When Ta3Zr2NbN3 [#8] is calculated with PET-OMat-S (machine-learned potential), the unit-cell volume is 256.8 Å³ and the number of atoms in the cell is 18.
When Bi2SiS5 [P21/c] is calculated with r²SCAN+rVV10, the unit-cell volume (Z = 4) is 782.1 Å³.
We ran LDA on Pb8SeTe7 [C2/m] and found that its unit-cell volume is 1005 Å³, its number of formula units Z is 2 and its volume per atom is 31.40 Å³.
When Co2Ni3As2 [Ibam] is calculated with PET-OMat-S (machine-learned potential), the unit-cell volume is 330.9 Å³ and the number of formula units Z is 4.